Crystal	Symmetry	Method	Heat of fusion by a potential corrected by DFT [kJ/mol]	Volume change on melting (DFT-corrected potential) [%]	Melting point [K]
Hf2YN3	P-3m1	PET-MAD corrected by r²SCAN, by thermodynamic integration	294.6	26.7	2933